Computed values

crystal; symmetry; functional; result
CsTiW2O8; C2/m; r2SCAN+U; energy separation to the next valence band of the same spin 2.84 eV
Fe₃Te₄O₁₂; P2₁/c, No. 14; r2SCAN+U; energy separation to the next valence band of the same spin 0.00 eV
SrFe₂S₄O₁₂; P2/m, No. 10; r2SCAN+U; energy separation to the next valence band of the same spin 0.00 eV
Sr3Mn2O7; I4/mmm; r2SCAN+U; energy separation to the next valence band of the same spin 0.00 eV
ZrNiBi₂O₆; P2₁/c, No. 14; r2SCAN+U; energy separation to the next valence band of the same spin 0.00 eV
LiCrAs2O7; C2; r2SCAN+U; energy separation to the next valence band of the same spin 0.02 eV
CrTi₃V₂P₆O₂₄; R3, No. 146; r2SCAN+U; "energy separation to the next valence band of the same spin 0.60 eV; E_VBM − E_VBM(opposite spin) 0.25 eV"